Computed values

When the Cu(111)/BaWO4(101) interface is calculated with r²SCAN+rVV10 (remark: this method failed a lab check: a work of adhesion's change between two substrates), the separation work is 0.49 J m⁻², the adhesion energy Wad (capped at twice the metal's surface energy) is 0.49 J m⁻² and the wetting angle is 138 degrees.

We ran r²SCAN+rVV10 on P21/c LaTaO4(001) on P42/mnm MgF2(100) and found that its ideal work of separation (W_sep) is 1.30 J m⁻², its shortest film–substrate distance is 2.01 Å and its interface dipole barrier is -2.58 eV.

When TiSi2(010) (Fddd) on top of tetragonal PbClF(001) is calculated with r²SCAN+rVV10 (remark: this method failed a lab check: work of separation), the ideal work of separation (W_sep) is 0.49 J m⁻².

We ran r²SCAN+rVV10 on cubic LaP(100) on top of tetragonal LaCuOS(001) and found that its ideal work of separation (W_sep) is 1.64 J m⁻², its shortest film–substrate distance is 2.23 Å and its interface dipole barrier is -1.15 eV.